DFT results

Calculations on a ScMn3Ba4O12(01-12) slab (R-3m, No. 166) (outermost layer BaO, subsurface Ba) with r²SCAN yield an E_vac − E_F of 4.37 eV. With r²SCAN, we obtain for a ZnCu3Ti(100) slab (Cmcm, No. 63) an E_vac − E_F of 4.45 eV. Calculations on a TiErSi(100) slab (P4/nmm, No. 129) (outermost layer TiErSi, subsurface TiErSi) with r²SCAN yield an E_vac − E_F of 3.58 eV. With r²SCAN, we obtain for a Sn3Ga2Sm3(130) slab (Cmcm, No. 63) an E_vac − E_F of 3.68 eV.